Computed values

According to r²SCAN+rVV10, PdV2Te6 (#12) has a quadrupole coupling size (V) of 1.53 MHz and a highest NQR line (V) of 0.321 MHz. According to DFT (r2SCAN), LiSb3O4I2 (#38) has a quadrupole coupling size (O) of 4.08 MHz and a highest NQR line (O) of 1.20 MHz. According to DFT (r2SCAN), SrBi2Ta2O9 (#41) has a quadrupole coupling size (Bi) of 539 MHz, a highest NQR line (Bi) of 89.3 MHz, a field gradient Vzz (Ta) of -10.7 ×10²¹ V/m², a field gradient's asymmetry (Ta) of 0.40, a quadrupole coupling size (Ta) of 817 MHz and a highest NQR line (Ta) of 172 MHz. According to r²SCAN+rVV10, Rb2Sc2HfS6 (#12) has a quadrupole coupling size (Sc) of 0.894 MHz, a highest NQR line (Sc) of 0.186 MHz, a field gradient Vzz (Hf) of 1.29 ×10²¹ V/m², a field gradient's asymmetry (Hf) of 0.78, a quadrupole coupling size (Hf) of 105 MHz and a highest NQR line (Hf) of 21.1 MHz. At the DFT (r2SCAN) level, Ba2Pd6SnB (#166) shows a quadrupole coupling size (Pd) of 92.8 MHz, a highest NQR line (Pd) of 26.7 MHz, a field gradient Vzz (Sn) of -18.8 ×10²¹ V/m², a field gradient's asymmetry (Sn) of 0.00, a field gradient Vzz (B) of 0.21 ×10²¹ V/m² and a field gradient's asymmetry (B) of 0.00. At the r²SCAN+rVV10 level, BaSrMgSbAs (#36) shows a quadrupole coupling size (Sr) of 33.1 MHz, a highest NQR line (Sr) of 5.41 MHz, a field gradient Vzz (Mg) of -0.93 ×10²¹ V/m², a field gradient's asymmetry (Mg) of 0.76, a quadrupole coupling size (Mg) of 4.49 MHz and a highest NQR line (Mg) of 1.23 MHz. At the DFT (r2SCAN) level, HfTiAs2 (#164) shows a quadrupole coupling size (Ti) of 10.5 MHz and a highest NQR line (Ti) of 2.26 MHz. At the DFT (r2SCAN) level, CaAlCmO4 (#107) shows a quadrupole coupling size (Al) of 6.68 MHz and a highest NQR line (Al) of 2.00 MHz. According to r²SCAN+rVV10, KGd2CuSe4 (#63) has a quadrupole coupling size (Gd) of 42.9 MHz, a highest NQR line (Gd) of 21.6 MHz, a field gradient Vzz (Cu) of 2.39 ×10²¹ V/m², a field gradient's asymmetry (Cu) of 0.90, a quadrupole coupling size (Cu) of 12.7 MHz and a highest NQR line (Cu) of 7.16 MHz. According to DFT (r2SCAN), Ba2SrBN3 (P4/mmm) has a quadrupole coupling size (Sr) of 72.4 MHz, a highest NQR line (Sr) of 12.1 MHz, a field gradient Vzz (B) of -3.34 ×10²¹ V/m², a field gradient's asymmetry (B) of 0.00, a quadrupole coupling size (B) of 3.28 MHz and a highest NQR line (B) of 1.64 MHz. At the r²SCAN+U level, Ca2CoNb2O8 (#15) shows a quadrupole coupling size (Co) of 86.1 MHz, a highest NQR line (Co) of 18.4 MHz, a field gradient Vzz (Nb) of 3.54 ×10²¹ V/m², a field gradient's asymmetry (Nb) of 0.35, a quadrupole coupling size (Nb) of 27.4 MHz and a highest NQR line (Nb) of 4.51 MHz. According to DFT (r2SCAN), LaCuGe (P63/mmc) has a quadrupole coupling size (Cu) of 47.9 MHz, a highest NQR line (Cu) of 24.0 MHz, a field gradient Vzz (Ge) of -2.79 ×10²¹ V/m², a field gradient's asymmetry (Ge) of 0.00, a quadrupole coupling size (Ge) of 13.2 MHz and a highest NQR line (Ge) of 2.20 MHz.